Computed values

At the PBEsol level, W4PdSi5 (space group P4/mmm) shows a lowest optical phonon frequency at Γ (imaginary shown as negative) of 34.20 cm-1.
According to PBEsol, Os2TaMg (space group P4/mmm) has a ΔE_f of -0.13 eV per atom.
According to r2SCAN+rVV10, Y2LaTe3 (space group P-3m1) has a DOS at the Fermi level of 0.58 per eV per atom.
According to PBEsol+DMFT, TcRbF6 (space group R-3m) has a max. long-lived d moment (PM state) of 1.823 μ_B and a largest instantaneous d-shell magnetic moment of 2.163 μ_B.
At the r2SCAN+rVV10 with HSE06 band edges level, LaZn(111) (Pm-3m) on top of calcium chromate (110) (I41/amd) (remark: this method failed a lab check: a barrier's change between two metals on one substrate) shows an electron Schottky barrier of 0.187 eV and a hole Schottky barrier of 3.37 eV.
At the PBEsol+DMFT at 600 K with a fixed double counting level, Pt5NiSr3 (space group P-3m1) (double counting: fixed, kelvin: 600) shows a spectral weight on magnetic ions normalised to the total at the poorer edge of the DMFT energy gap, assigned 0 if there is no gap or a broad band sets it of 0.00 %.
According to r2SCAN+rVV10, KRb6O4 (space group P63mc) has an ω_p of 0.42 eV, a Fermi-surface rms average of v_F of 0.38 ×10⁵ m/s, a ρ_0λ product of 127 ×10⁻¹⁶ Ω m², a plasma frequency along the direction where it is lowest of 0.31 eV, a highest plasma frequency ω_p in any direction of 0.46 eV and a ρ × λ (best axis) of 110 ×10⁻¹⁶ Ω m².
At the r²SCAN level, the In 3d core level of In2Se3 (space group P-3m1) (reference: indium, in space group 139) shows an E_B referred to the valence-band maximum (VBM) of 443.84 eV, a shift in binding energy of -0.06 eV, an initial-state component of the XPS chemical shift of -0.76 eV and a final-state contribution to the core-level shift of 0.70 eV.